Within r²SCAN, Ba2 O6 Os1 in Fm-3m, cubic is found to have a magnetic moment per formula unit of 0.00 μB.
Li1 Ni2 Si2 in P4/nmm, tetragonal was studied in r²SCAN, where its magnetic moment per formula unit equals 0.00 μB.
Within HSE, I6 Rb2 Ru1 in Fm-3m, cubic (remark: another spin order may be lower) is found to have a magnetic moment per formula unit of 2.00 μB.
Within HSE, Li1 O3 P1 in P2$_1$2$_1$2$_1$, orthorhombic is found to have a magnetic moment per formula unit of 0.00 μB.
Ba1 Cu1 O6 Si2 in P4/mmm, tetragonal was studied in r2SCAN+rVV10, where its magnetic moment per formula unit equals 0.00 μB.
Within HSE06+D3, Mo3 S16 Se26 W6 in P3, trigonal is found to have a magnetic moment per formula unit of 0.00 μB.
Co1 N2 in Pa-3, cubic was studied in GGA-PBEsol, where its magnetic moment per formula unit equals 0.00 μB.
Ga1 Mn1 Ta1 in I4mm, tetragonal was studied in GGA-PBEsol (remark: another spin order may be lower), where its magnetic moment per formula unit equals 0.65 μB.
Within GGA-PBEsol, Cr1 Ni1 Si1 in Pnma, orthorhombic is found to have a magnetic moment per formula unit of 0.00 μB.
Ir1 La2 Mn1 O6 in P2$_1$/c, monoclinic was studied in r²SCAN (remark: another spin order may be lower), where its magnetic moment per formula unit equals 4.0 μB.
Within r²SCAN, Al6 Co3 Sc1 Si2 in P6/mmm, hexagonal is found to have a magnetic moment per formula unit of 0.18 μB.
F9 Mg3 Mn1 Rb1 in P-6c2, hexagonal was studied in r²SCAN (remark: another spin order may be lower), where its magnetic moment per formula unit equals 5.00 μB.
Within r²SCAN, V2BeB in Amm2 is found to have a magnetic moment per formula unit of 0.00 μB.
HgAl2Te4 in I-4 was studied in HSE, where its magnetic moment per formula unit equals 0.00 μB.
MgIrO4 in P21/c was studied in r²SCAN, where its magnetic moment per formula unit equals 0.00 μB.
B4 Be2 Ge1 O28 Si5 Sr8 in P2, monoclinic was studied in r²SCAN, where its magnetic moment per formula unit equals 0.00 μB.